{"formula": "monoclinic LaVOSe₂", "sg": "C2/m", "xc": "r²SCAN", "magnetic moment [μB/formula unit]": 0.00}
{"formula": "trigonal rubidium thallium manganese bromide (RbTlMnBr₆)", "sg": "P3̄1c", "xc": "r²SCAN+U+rVV10", "M_tot [μB per formula unit]": 3.00}
{"formula": "pyroxmangite (manganese(II) metasilicate)", "xc": "r²SCAN+U", "remark": "the magnetic order is undecided", "total magnetic moment per formula unit [μB]": 0.00}
{"formula": "orthorhombic titanium vanadium oxide (TiVO₄)", "sg": "Pmn2₁", "xc": "PBE", "magnetic moment per formula unit [μB]": 1.00}